r2SCAN meta-GGA gives Mg₂N₂Zn (I4/mmm, No. 139) (at 16 GPa) an a-axis length of 2.996 Å, a unit-cell edge length c of 11.86 Å, a ρ of 4.428 g/cm³, an average nearest-neighbour interatomic distance of 1.920 Å, a shortest bond length from Zn to its first coordination sphere of 1.800 Å and a maximum first-shell bond length around zinc of 1.800 Å.

GGA-PBEsol predicts that MnCo2Al3 (P4/mmm) has an a-axis length of 2.817 Å, a unit-cell edge length c of 8.807 Å, a ρ of 6.029 g/cm³ and an average nearest-neighbour interatomic distance of 2.458 Å.